Compound; Space group; Case; Functional; Result
AgCd₂InS₄; Cm; -; the study of doping limits (r2SCAN+rVV10, against HSE06's band edges); "n-type doping limit below the conduction-band bottom 0.28 eV; p-type doping limit above the valence-band top 0.44 eV"
MgZr₃Pt₂PdIn₂(010) surface; Amm2; d_slab = 13.1 Å; r2SCAN meta-GGA; work function 4.09 eV
LaAu₆Al; P4/mmm; -; r2SCAN meta-GGA; "mean Bader charge (La) 1.74 e; mean Bader charge (Au) -0.64 e; mean Bader charge (Al) 2.08 e"
vanadium(III) oxyfluoride (VOF); Pnma; substitutional nitrogen on the oxygen site (N_O), 1/8 substitution; PBEsol+DMFT; "largest lasting moment of a d shell in the paramagnet 1.971 μB; largest instantaneous moment of a d shell 2.157 μB"